| crystal | symmetry | case | functional | result |
|---|---|---|---|---|
| Mg4Nb2O9 | P-3c1 | O 1s | HSE06 hybrid DFT | binding energy from the valence band top 526.43 eV |
| gamma-magnesium orthogermanate | - | Mg 2p, reference: magnesium, in space group 194 | r2SCAN meta-GGA | binding energy from the valence band top 47.41 eV; binding energy shift -2.09 eV; initial state part of the shift -4.41 eV; screening part of the shift 2.31 eV |
| trigonal tellurium | - | Te 3d5/2 | HSE06 hybrid DFT | binding energy from the valence band top 569.78 eV |
| ordered InAs0.5P0.5 | I-42d | P 2p3/2 | HSE06 hybrid DFT | binding energy from the valence band top 127.87 eV |
| magnesium germanium diarsenide (MgGeAs2) | I-42d | As 3d5/2 | HSE06 hybrid DFT | binding energy from the valence band top 39.76 eV |
| Cs2Zr(IO3)6 | R-3 | Zr 3d5/2 | HSE06 hybrid DFT | binding energy from the valence band top 178.72 eV |
| Sn3GeO8 | Immm | Sn 3d5/2 core level | HSE06 hybrid DFT | binding energy from the valence band top 481.16 eV |
| ferric orthophosphate (FePO4) | Cmcm | P 2p3/2 | HSE06 hybrid DFT | binding energy from the valence band top 129.96 eV |
| SrNb2V2O11 | Cm | V 2p3/2 | HSE06 hybrid DFT | binding energy from the valence band top 513.95 eV |
| Mg3Ge6Sb8 | P4332 | Sb 3d core level, reference: antimony, in space group 166 | r2SCAN meta-GGA | binding energy from the valence band top 527.31 eV; binding energy shift -0.89 eV; initial state part of the shift -1.30 eV; screening part of the shift 0.41 eV |
| orthorhombic palladium disulfide | Pbca | S 2p, reference: 2H-TaS2, in space group 194 | r2SCAN meta-GGA | binding energy from the valence band top 163.12 eV; binding energy shift 2.31 eV; initial state part of the shift 2.19 eV; screening part of the shift 0.11 eV |
| Sr6Se5S | C2/m | Se 3d, reference: 2H-NbSe2, in space group 194 | r2SCAN meta-GGA | binding energy from the valence band top 52.41 eV; binding energy shift -0.69 eV; initial state part of the shift -1.82 eV; screening part of the shift 1.14 eV |
| ordered Ga0.5Al1.5O3 | R-3 | Ga 2p, reference: gallium, in space group 64 | r2SCAN meta-GGA | binding energy from the valence band top 1115.27 eV; binding energy shift -1.13 eV; initial state part of the shift -3.52 eV; screening part of the shift 2.39 eV |
| dicalcium cuprate (Ca2CuO3) | Immm | Cu 2p3/2 | HSE06 hybrid DFT | binding energy from the valence band top 929.97 eV |